DFT results

## Hf3Zr2N4 (C2/m)
DFT (r2SCAN) results
G: 125 GPa
Young's modulus E: 317 GPa
ν: 0.27
theoretical density: 10.9 g/cm3
bulk modulus B: 228 GPa
universal anisotropic index: 0.04

## SrLaPd (Cmcm)
r2SCAN+rVV10 results
G: 11.6 GPa
Young's modulus E: 30.8 GPa
ν: 0.33
theoretical density: 5.34 g/cm3
bulk modulus B: 28.8 GPa
universal anisotropic index: 0.96

## LuAlO3 (Imma)
DFT (r2SCAN) results
G: 108 GPa
Young's modulus E: 277 GPa
ν: 0.28
theoretical density: 8.37 g/cm3
bulk modulus B: 207 GPa
universal anisotropic index: 0.42
experimental value: LuAlO3 (perovskite, Pnma): density 8.34 g/cm³ (single crystal)

## BaZn2V2O8 (R-3)
DFT (r2SCAN) results
G: 40.3 GPa
Young's modulus E: 103 GPa
ν: 0.28
theoretical density: 4.95 g/cm3
bulk modulus B: 66.0 GPa
universal anisotropic index: 1.1

## NdAuSn (P6<sub>3</sub>mc)
DFT (r2SCAN) results
G: 43.7 GPa
Young's modulus E: 111 GPa
ν: 0.27
theoretical density: 10.2 g/cm3
bulk modulus B: 79.6 GPa
universal anisotropic index: 0.27

## SrGeSe2 (Pmc21)
r2SCAN+rVV10 results
G: 27 GPa
Young's modulus E: 68 GPa

## Sr<sub>3</sub>CaRhO<sub>6</sub> (R-3c)
DFT (r2SCAN) results
G: 62.1 GPa
Young's modulus E: 157 GPa
ν: 0.27
theoretical density: 5.35 g/cm3
bulk modulus B: 112 GPa
universal anisotropic index: 0.17

## RbTmS<sub>2</sub> (R-3m)
r2SCAN+rVV10 results
G: 32.4 GPa
Young's modulus E: 80.3 GPa
ν: 0.24
theoretical density: 5.08 g/cm3
bulk modulus B: 51.4 GPa
universal anisotropic index: 0.59

## Nb<sub>2</sub>CuZn<sub>5</sub> (P4/mmm)
DFT (r2SCAN) results
G: 72 GPa
Young's modulus E: 184 GPa

## Mg4NiO5 (I4/mmm)
r2SCAN+U results
G: 128 GPa
Young's modulus E: 309 GPa

## IrPd<sub>2</sub> (Cmcm)
DFT (r2SCAN) results
G: 90 GPa
Young's modulus E: 240 GPa

## Ni<sub>20</sub>Zn<sub>3</sub>B<sub>6</sub> (Fm-3m)
DFT (r2SCAN) results
G: 90.5 GPa
Young's modulus E: 240 GPa
ν: 0.33
theoretical density: 8.49 g/cm3
bulk modulus B: 233 GPa
universal anisotropic index: 0.01

## AgMo3O6(PO4)2 (P21/m)
r2SCAN+U results
G: 24 GPa
Young's modulus E: 65 GPa

## ScMgGa2 (P4/mmm)
DFT (r2SCAN) results
G: 33 GPa
Young's modulus E: 86 GPa

## rhombohedral AuBi₂Te₅ (R3̄m)
r2SCAN+D4 results
G: 18 GPa
Young's modulus E: 47 GPa

## Ca<sub>2</sub>Pd<sub>6</sub>Si<sub>3</sub> (P-62m)
DFT (r2SCAN) results
G: 41.5 GPa
Young's modulus E: 111 GPa
ν: 0.34
theoretical density: 6.89 g/cm3
bulk modulus B: 114 GPa
universal anisotropic index: 0.10